DFT results

Task: estimate the r2SCAN+rVV10 result for LiBaAs2 in Pnma.
Answer: energy above hull 57 meV/atom, cohesive energy 3.46 eV/atom, states at Fermi level 0.20 per eV per atom, unenhanced Sommerfeld coefficient 1.88 mJ/(mol K²) and density 4.91 g/cm³

Q: What does DFT (r2SCAN) give for Mg16HfAl12 in R3m?
A: The energy above hull is 39 meV/atom, the cohesive energy is 2.69 eV/atom, the states at Fermi level is 0.37 per eV per atom, the unenhanced Sommerfeld coefficient is 24.9 mJ/(mol K²), the density is 2.62 g/cm³ and the formation energy with spin-orbit coupling is -0.036 eV/atom.